Compound, Symmetry, Functional, Remark, Result
MgSb₂As₂, No. 14, r2SCAN, -, total magnetic moment 0.00 μB/formula unit
CdGaAsS, No. 160, HSE06, -, total magnetic moment 0.00 μB per formula unit
Cs₂Li₃VO₄, No. 72, r2SCAN, other calculations of this phase find no net moment, magnetic moment 2.0 μB/formula unit
Sc₄ON₃, No. 221, r2SCAN, -, magnetic moment per formula unit 0.00 μB
Cs₆GaAl₃As₂Se₆, No. 4, r2SCAN+rVV10, -, total magnetic moment per formula unit 0.00 Bohr magnetons
LiSbTeO6, R3, r2SCAN, -, magnetic moment 0.00 μB/formula unit
Mg3Sc2Si3O12, Ia-3d, r2SCAN, -, net moment per formula unit 0.00 μB
cubic Laves phase LaPt₂, -, LDA, -, total spin moment per formula unit 0.00 μB
Ca₄CoNiO₆, No. 12, r2SCAN, another spin order may be lower, magnetic moment per formula unit 3.0 μB
Mn₂CoCd, No. 216, r2SCAN, not the ground state, total spin moment 9.04 μB/formula unit
cubic Ag₃PO₄, -, HSE06, -, total spin moment 0.00 μB per formula unit
La4In3Ge, Pmm2, r2SCAN, -, magnetic moment 0.00 μB per formula unit
CsCrO2, Fd-3m, r2SCAN+rVV10, another spin order may be lower, magnetic moment 3.0 μB/formula unit
MgAl2O4 spinel, Fd-3m, r2SCANh, -, total spin moment per formula unit 0.00 μB
HoCuAgIn, No. 129, r2SCAN, 4f moments left out, magnetic moment per formula unit 0.00 μB
kagome Fe₃Sn₂, -, B3LYP, -, magnetic moment 8.30 μB per formula unit